Sr2Au4In3Al [P-4m2]
functional: r2SCAN
wavelength (dip in reflectance): 740 nm
reflectance (dip in reflectance): 65 %

MgZrPtGa [F4̄3m]
functional: r2SCAN
wavelength (dip in reflectance): 440 nm
reflectance (dip in reflectance): 42 %

Ti4C2AsSe [P-6m2]
functional: r2SCAN
wavelength (dip in reflectance): 440 nm
reflectance (dip in reflectance): 38 %

CsSe₂ [C2/c]
functional: r2SCAN+rVV10
wavelength (dip in reflectance): 420 nm
reflectance (dip in reflectance): 16 %

Lu₄Rh₇Ge₆ [Im3̄m]
functional: r2SCAN
wavelength (dip in reflectance): 430 nm
reflectance (dip in reflectance): 44 %

Ba₂GaSi₃ [Fmmm]
functional: r2SCAN
wavelength (dip in reflectance): 660 nm
reflectance (dip in reflectance): 27 %

ZrPt₉Zn₂ [P4/mmm]
functional: r2SCAN
wavelength (dip in reflectance): 740 nm
reflectance (dip in reflectance): 52 %

La₂Pd₂GeBi [P6̄m2]
functional: r2SCAN
wavelength (dip in reflectance): 560 nm
reflectance (dip in reflectance): 33 %

BaSrPdAg [F-43m]
functional: r2SCAN
wavelength (dip in reflectance): 610 nm
reflectance (dip in reflectance): 45 %

AgMnSeF₂ [P4/mmm]
functional: r2SCAN
wavelength (dip in reflectance): 530 nm
reflectance (dip in reflectance): 4 %

La₆Co₂Pd [P3̄1m]
functional: r2SCAN+rVV10
wavelength (dip in reflectance): 570 nm
reflectance (dip in reflectance): 50 %

HfFeNiAl [F-43m]
functional: r2SCAN
wavelength (dip in reflectance): 400 nm
reflectance (dip in reflectance): 39 %

Ba₃Ag₄In₄ [C2/m]
functional: r2SCAN
wavelength (dip in reflectance): 430 nm
reflectance (dip in reflectance): 37 %

ScIr2PdB [P4/mmm]
functional: r2SCAN
wavelength (dip in reflectance): 450 nm
reflectance (dip in reflectance): 47 %

CaNi2Zn9 [P6/mmm]
functional: r2SCAN
wavelength (dip in reflectance): 650 nm
reflectance (dip in reflectance): 56 %

Y₄Rh₅In [P4/mmm]
functional: r2SCAN
wavelength (dip in reflectance): 460 nm
reflectance (dip in reflectance): 32 %

YNb₂Ga₄ [I4/mmm]
functional: r2SCAN
wavelength (dip in reflectance): 660 nm
reflectance (dip in reflectance): 46 %

Pd₁₂PtBi₃ [P4/mmm]
functional: r2SCAN
wavelength (dip in reflectance): 720 nm
reflectance (dip in reflectance): 63 %

Ti₂VFe₃ [P4/mmm]
functional: r2SCAN
wavelength (dip in reflectance): 500 nm
reflectance (dip in reflectance): 47 %

BaRh2AsP [I4mm]
functional: r2SCAN
wavelength (dip in reflectance): 480 nm
reflectance (dip in reflectance): 35 %

MgTiNiCu [F4̄3m]
functional: r2SCAN
wavelength (dip in reflectance): 450 nm
reflectance (dip in reflectance): 42 %

Sr2Au6Si [Fm-3m]
functional: r2SCAN
wavelength (dip in reflectance): 650 nm
reflectance (dip in reflectance): 47 %

La₄SiPSe₂ [P2/m]
functional: r2SCAN+rVV10
wavelength (dip in reflectance): 600 nm
reflectance (dip in reflectance): 25 %

La2Ni3PdSn4 [P-4m2]
functional: r2SCAN
wavelength (dip in reflectance): 400 nm
reflectance (dip in reflectance): 36 %

Ca₂IrCuN [P4/mmm]
functional: r2SCAN
wavelength (dip in reflectance): 550 nm
reflectance (dip in reflectance): 51 %

Nb₆VAl [Cmmm]
functional: r2SCAN
wavelength (dip in reflectance): 410 nm
reflectance (dip in reflectance): 52 %

CaLa₂Au₃ [Cmmm]
functional: r2SCAN
wavelength (dip in reflectance): 400 nm
reflectance (dip in reflectance): 20 %

BaSi [Pnma]
functional: r2SCAN
wavelength (dip in reflectance): 600 nm
reflectance (dip in reflectance): 35 %

Zn₂Ga₅ [R3̄m]
functional: r2SCAN
wavelength (dip in reflectance): 430 nm
reflectance (dip in reflectance): 80 %

MgAuP [P3m1]
functional: r2SCAN
wavelength (dip in reflectance): 730 nm
reflectance (dip in reflectance): 25 %

Mg4Pd5Sn4 [R3m]
functional: r2SCAN
wavelength (dip in reflectance): 460 nm
reflectance (dip in reflectance): 17 %

Ca₃Ag₂Ge₄ [C2/m]
functional: r2SCAN
wavelength (dip in reflectance): 550 nm
reflectance (dip in reflectance): 37 %